First-principles data

[DFT (PBEsol)] tetragonal Sc3NiZn2 (#123): cell volume V = 102.1 Å³, number of atoms in the cell = 6, volume per atom = 17.02 Å³
[r²SCAN+rVV10] Pb2Hf2N3F3 (Pmmm): unit cell volume (10 atoms) = 146.2 Å³
[LAK] β-Sn (#141): conventional cell volume = 120.0 Å³, number of atoms in the cell = 4
[HSE06 hybrid DFT] rhombohedral MgSe (#160): volume of the conventional unit cell (hexagonal axes) = 472.9 Å³, number of formula units Z = 9, volume per atom = 26.27 Å³
[r2SCAN meta-GGA] W2GeSi3 (Cm): unit-cell volume = 166.0 Å³, number of formula units Z = 2
[r2SCAN meta-GGA] monoclinic CaPd3F9 (#9): volume of the unit cell = 744.1 Å³, number of formula units Z = 4, volume per atom = 14.31 Å³
[SevenNet-l3i5 (machine-learned potential)] rhombohedral ScAlO3 (#167): volume of the unit cell (hexagonal axes, 30 atoms) = 291.0 Å³
[r²SCAN+rVV10] trigonal ZrAl4C4 (#164): cell volume = 105.9 Å³, number of formula units Z = 1